r2SCAN meta-GGA gives antiperovskite Ni$_{3}$CdC [Pm-3m, #221] a volume of the conventional unit cell (5 atoms) of 55.95 Å³.

r2SCAN-L gives Cd$_{2}$Sn$_{3}$O$_{8}$ [C2/m, #12] a unit-cell volume of 358.8 Å³ and a number of atoms in the cell of 26.

DFT (PBEsol) gives Zr$_{2}$CoSi$_{2}$ [C2/m, #12] a cell volume V of 312.1 Å³ and a number of atoms in the cell of 20.

MACE-MPA-0 (machine-learned potential) predicts that TiPdSn [P6$_{3}$/mmc, #194] has a unit cell volume of 105.1 Å³ and a number of formula units Z of 2.

r2SCAN+rVV10 gives α-PbO [P4/nmm] a unit cell volume (4 atoms) of 79.32 Å³.

r2SCAN meta-GGA gives NaHSe [P21/m] a unit cell volume of 116.0 Å³ and a number of formula units Z of 2.

r2SCAN meta-GGA gives Mg3Cd3SSe5 [P3m1] a unit cell volume (12 atoms) of 323.1 Å³.

DFT (PBEsol) predicts that HfAu$_{2}$Al [P6$_{3}$/mmc, #194] has a unit cell volume (Z = 2) of 143.4 Å³.

LAK predicts that SrRuSi$_{3}$ [I4mm, #107] has a volume of the unit cell of 183.1 Å³ and a number of formula units Z of 2.

PET-MAD-S 1.6+D3(BJ) (machine-learned potential) gives Ga$_{3}$P$_{2}$As [Imm2, #44] a cell volume (Z = 2) of 248.7 Å³.

HSE06 hybrid DFT predicts that Zn$_{3}$B$_{4}$O$_{9}$ [Cmm2, #35] has a unit cell volume (96 atoms) of 771.8 Å³.

PET-OMat-S (machine-learned potential) predicts that ZrGe [P6$_{3}$/mmc, #194] has a unit-cell volume (4 atoms) of 86.30 Å³.

r2SCAN meta-GGA gives Ca$_{3}$Pd$_{20}$Ge$_{6}$ [Fm-3m, #225] a unit-cell volume (Z = 4) of 1917 Å³ and a volume per atom of 16.53 Å³.

BEEF-vdW predicts that ordered LuW$_{0.5}$Mo$_{0.5}$ [P4mm, #99] has a volume of the unit cell (4 atoms) of 87.13 Å³.

r2SCAN meta-GGA gives HgGa4As4Se [R3m] a cell volume V (hexagonal axes, Z = 3) of 715.8 Å³ and a volume per atom of 23.86 Å³.

PET-OMat-S (machine-learned potential) gives Al$_{4}$N$_{3}$P [Cm, #8] a unit cell volume of 205.5 Å³ and a number of formula units Z of 2.